Simulation summary

Pt5AlSn (space group P4/mmm) by MS-PBEl → unit cell volume 115.1 Å³, number of formula units Z 1, volume per atom 16.45 Å³
Ni2AuSn (space group P4/mmm) by PBE → unit cell volume 59.83 Å³, number of formula units Z 1
MnFeF6 (space group P-1) by r2SCAN → unit cell volume (8 atoms) 98.48 Å³, volume per atom 12.31 Å³
A15 Mo3Pt by r2SCAN-L → unit cell volume (8 atoms) 125.6 Å³
Sc4AsSe3 (space group Cmmm) by HSE06 → unit cell volume 324.3 Å³, number of atoms in the cell 16, volume per atom 20.27 Å³
Na4OIBr (space group I4mm) by r2SCAN → unit cell volume 322.1 Å³, number of atoms in the cell 14, volume per atom 23.01 Å³
LaBiN2 (space group C2/c) by r2SCAN → unit cell volume 291.0 Å³, number of atoms in the cell 16, volume per atom 18.19 Å³
CsGeTeS2 (space group P1) by PBEsol → unit cell volume (10 atoms) 335.1 Å³
Hf2CN4 (space group P-3m1) by SCAN+rVV10 → unit cell volume (7 atoms) 84.04 Å³
V2WPd (space group Cmmm) by r2SCAN → unit cell volume 115.9 Å³, number of formula units Z 2
K2NiS2 (space group Immm) by r2SCAN+rVV10 → unit cell volume 221.9 Å³, number of formula units Z 2
MgCd3S4 (space group C2/m) by r2SCAN → unit cell volume 314.7 Å³, number of formula units Z 2